Calculated properties

1. MoAl4 (space group Cm), at 300 K: r2SCAN meta-GGA median free path (heat carriers) 20 nm, median speed (heat carriers) 3.7 km/s, median lifetime (heat carriers) 5.5 ps
2. tetragonal CuBe2GaTe4 (space group No. 121): r2SCAN+rVV10 quadrupole coupling size (Be) 0.079 MHz, highest NQR line (Be) 0.039 MHz, field gradient Vzz (Ga) -1.31 ×10²¹ V/m², field gradient's asymmetry (Ga) 0.00, quadrupole coupling size (Ga) 5.40 MHz, highest NQR line (Ga) 2.70 MHz
3. orthorhombic In2SnO5 (space group No. 63): r2SCAN shifted to the HSE06 gap refractive index at long wavelengths 1.90, electronic permittivity 3.59, refractive index at 589 nm 1.94, birefringence at long wavelengths 0.039, birefringence at 589 nm 0.042, Abbe number 24
4. monoclinic BaSrPtI (space group No. 11): DFT (PBEsol) lowest optical phonon at the zone centre (negative if imaginary) 45.96 cm⁻¹
5. rhombohedral ScAl(BO3)2 (space group No. 148): AFQMC on the volume (with the RPA's size correction) volume by AFQMC 8.92 Å³ per atom, correction by AFQMC to the volume 0.0 %, bulk modulus by AFQMC 187 GPa
6. tetragonal ZnRuTeO6 (space group No. 102): r2SCAN meta-GGA rms displacement along one axis at 298 K (Zn) 0.070 Å, rms displacement along one axis at 298 K (Ru) 0.050 Å, rms displacement along one axis at 298 K (Te) 0.050 Å, rms displacement along one axis at 298 K (O) 0.073 Å
7. rhombohedral InB3P4 (space group No. 160), pressurized to 10 GPa: PET-OMAD-S (machine-learned potential) volume 13.1 Å³ per atom
8. Rb2Tl3AgBr6 (space group C2/m): r2SCAN+rVV10 field gradient Vzz (Rb) 0.98 ×10²¹ V/m², field gradient's asymmetry (Rb) 0.93, quadrupole coupling size (Rb) 3.18 MHz, highest NQR line (Rb) 1.80 MHz, field gradient Vzz (Ag) 5.57 ×10²¹ V/m², field gradient's asymmetry (Ag) 0.16
9. Rb2AuBr2Cl2 (space group P-1): r2SCAN+rVV10 shifted to the HSE06 gap computed onset above band gap 0.04 eV, onset of direct absorption at 10 per μm 1.60 eV, direct absorption at 589 nm 0.00 per μm, efficiency of an ideal solar cell 0.5 μm thick by direct absorption 9.5 %
10. monoclinic Sr2CoScO5 (space group No. 4): HSE06 hybrid DFT computed band gap 3.43 eV
11. cubic Ho4NiGa12 (space group No. 229): r2SCAN meta-GGA nearest neighbours (Ni–Ga) 2.44 Å, nearest neighbours (Ga–Ga) 2.78 Å, nearest neighbours (Ho–Ga) 3.00 Å
12. rhombohedral AlSiP (space group No. 160): r2SCAN+SOC undoped conductivity over relaxation time (900 K) 0.0035 ×10¹⁸ per Ω m s
13. triclinic NiInF6 (space group No. 2): HSE06 hybrid DFT sizes of the largest moments within atomic spheres (Ni) 0.86 μB
14. tetragonal Y4AlS3 (space group No. 139): DFT (PBEsol) lowest optical phonon at the zone centre (negative if imaginary) 100.2 cm⁻¹
15. monoclinic Na(CH4ON2)Cl·H2O (space group No. 5), holes: HSE06+SOC highest power factor over relaxation time (300 K) 12 ×10¹⁰ W/(m K² s), highest power factor over relaxation time (600 K) 18 ×10¹⁰ W/(m K² s), highest power factor over relaxation time (900 K) 18 ×10¹⁰ W/(m K² s)
16. tetragonal ScRh2NiB (space group No. 123), (110) plane strained biaxially by +1.5%: r2SCAN meta-GGA lowest optical phonon at the zone centre (negative if imaginary) 97.35 cm⁻¹